tetragonal CuO<sub>6</sub>Pb<sub>2</sub>W (I4/m) / PW91 (remark: doubtful: the run may have ended in a false, metastable or unconverged electronic or spin state) / magnetic moment 0.00 μB per formula unit
triclinic Ga<sub>2</sub>GeO<sub>5</sub> (P-1) / r2SCAN / magnetic moment 0.00 μB per formula unit
orthorhombic gadolinium sesquitelluride (Gd<sub>2</sub>Te<sub>3</sub>) (Pnma) / HISS (remark: other calculations of this phase find no net moment) / magnetic moment 14.0 μB per formula unit
BC (F-43m) / r2SCAN / magnetic moment 0.00 μB per formula unit
triclinic AlAs<sub>3</sub>KLiNa<sub>4</sub> (P-1) / r2SCAN / magnetic moment 0.00 μB per formula unit
orthorhombic IrO<sub>7</sub>Ta<sub>2</sub> (Pnma) / r2SCAN+rVV10 / magnetic moment 0.00 μB per formula unit
rhombohedral Ba<sub>3</sub>O<sub>4</sub>Si<sub>2</sub>Te<sub>3</sub> (R3m) / r2SCAN / magnetic moment 0.00 μB per formula unit
cubic Ba<sub>2</sub>CeO<sub>6</sub>Pa (Fm-3m) / r2SCAN / magnetic moment 1.0 μB per formula unit
trigonal AlMg<sub>2</sub>SbSe<sub>5</sub> (P3m1) / r2SCAN / magnetic moment 0.00 μB per formula unit
Nb5Co (Cmmm) / r2SCAN / magnetic moment 0.84 μB per formula unit
rhombohedral AgO<sub>8</sub>S<sub>2</sub>Sn (R-3) / r2SCAN / magnetic moment 0.00 μB per formula unit
KPt2Sn (Pmmn) / r2SCAN / magnetic moment 0.00 μB per formula unit
monoclinic Al<sub>3</sub>Au<sub>2</sub>Si<sub>5</sub> (P2<sub>1</sub>/m) / r2SCAN / magnetic moment 0.00 μB per formula unit
monoclinic FeO<sub>3</sub>Rb<sub>3</sub> (C2/m) / r2SCAN / magnetic moment 0.00 μB per formula unit
MnCo7 (Cmm2) / PBE (remark: another spin order may be lower) / magnetic moment 14.14 μB per formula unit
TaIr (Cmcm) / PBE / magnetic moment 0.00 μB per formula unit
tetragonal AlNi<sub>4</sub> (I4/m) / r2SCAN / magnetic moment 1.53 μB per formula unit
double perovskite UZnBa₂O₆ / HSE06 / magnetic moment 0.00 μB per formula unit
rhombohedral manganese hexafluorozirconate (MnZrF<sub>6</sub>) (R-3) / r2SCAN+rVV10 (remark: other calculations of this phase find no net moment) / magnetic moment 5.00 μB per formula unit
CaTe3 (P-421m) / r2SCAN / magnetic moment 0.00 μB per formula unit
orthorhombic BrCr<sub>2</sub>CuTe<sub>3</sub> (Ima2) / r2SCAN+rVV10 / magnetic moment 6.01 μB per formula unit
orthorhombic Cd<sub>3</sub>MgTe<sub>4</sub> (Amm2) / r2SCAN+rVV10 / magnetic moment 0.00 μB per formula unit
Ba7In2Se6F8 (C2/m) / r2SCAN / magnetic moment 0.00 μB per formula unit
monoclinic N<sub>8</sub>RbTi<sub>6</sub> (P2<sub>1</sub>/m) / r2SCAN / magnetic moment 0.00 μB per formula unit